Calculated properties

When MnIn2F6 in P-1 is calculated with r2SCAN+U, the electric field gradient V_zz at Mn is -6.35 ×10²¹ V/m², the EFG asymmetry (Mn) is 0.56, the magnitude of the Mn quadrupole coupling constant is 50.6 MHz, the highest-frequency Mn NQR line is 14.4 MHz, the electric field gradient V_zz at In is -20.2 ×10²¹ V/m² and the EFG asymmetry (In) is 0.58.

When LaRu2B2 in #70 is calculated with r2SCAN, the electric field gradient V_zz at La is 2.89 ×10²¹ V/m², the EFG asymmetry (La) is 0.54, the magnitude of the La quadrupole coupling constant is 14.4 MHz, the highest-frequency La NQR line is 2.99 MHz, the electric field gradient V_zz at Ru is 13.4 ×10²¹ V/m² and the EFG asymmetry (Ru) is 0.51.